Simulation summary

formula	symmetry	system	theory	remark	result
titanium digermanide (001)/trigonal silica(01-11) stack	-	-	r2SCAN+rVV10	this method failed a lab check: work of separation	work of interfacial separation 1.18 J/m2
CsLi2AsBr6	#148	-	DFT (PBEsol)	-	Debye temperature from elastic constants 145.0 K
intermetallic Mg2Zr2Rh3	#166	-	r2SCAN meta-GGA	-	Bader partial charge averaged over Mg sites 1.48 e; Bader partial charge averaged over Zr sites 1.57 e; Bader partial charge averaged over Rh sites -2.03 e
tetragonal yttrium dicarbide	#139	at 600 K	r2SCAN meta-GGA	-	C_V per unit volume 2.63 MJ/(m³ K)
HfTiS2Se2	#12	nanosheet, 4 layers	rVV10	-	work function Φ 5.68 eV
intermetallic Nb3Ru4Sn	#51	-	r2SCAN meta-GGA	-	Nb 4d electron count per atom (filled states) 4.0; mean energy of the filled niobium 4d states measured from the Fermi level -3.31 eV; Ru 4d electron count per atom (filled states) 7.3; mean energy of the filled ruthenium 4d states measured from the Fermi level -3.15 eV; Sn 5s electron count per atom (filled states) 1.2; mean energy of the filled tin 5s states measured from the Fermi level -9.20 eV
cubic cadmium telluride	-	arsenic incorporated on the tellurium sublattice next to indium incorporated on the cadmium sublattice	r2SCAN meta-GGA	-	pairing energy for (As_Te–In_Cd)^0 formed from As_Te^- + In_Cd^+ (isolated defects minus complex) 0.59 eV
intermetallic Cu10Al3	#176	-	r2SCAN meta-GGA	-	wavelength of the dip in reflectivity 410 nm; dip reflectivity R_dip 32 %
T′-La2CuO4	I4/mmm	-	DFT (PBEsol)	-	density of states within about 0.2 eV of the Fermi energy 0.126 states/eV per atom
KSrNb2O6F	#71	-	r2SCAN meta-GGA	-	Bader partial charge averaged over K sites 0.89 e; Bader partial charge averaged over Sr sites 1.68 e; Bader partial charge averaged over Nb sites 2.83 e; Bader partial charge averaged over O sites -1.23 e; Bader partial charge averaged over F sites -0.86 e
tungsten aluminum oxide (WAlO4)	#12	-1.2% biaxial strain in the (001) plane	DFT (PBEsol)	-	strain energy 3.831 meV per atom; mean in-plane normal stress in the tension-positive convention -4.895 GPa
bismuth indium tantalum oxide (BiInTa2O8)	#2	-	r2SCAN meta-GGA	-	electric field gradient (EFG) V_zz at bismuth nuclei -21.5 ×10²¹ V/m²; Bi quadrupolar asymmetry parameter η_Q 0.94; size of the Bi NMR quadrupolar coupling C_Q 220 MHz; frequency of the uppermost Bi NQR line 33.8 MHz; electric field gradient (EFG) V_zz at indium nuclei 6.15 ×10²¹ V/m²; In quadrupolar asymmetry parameter η_Q 0.94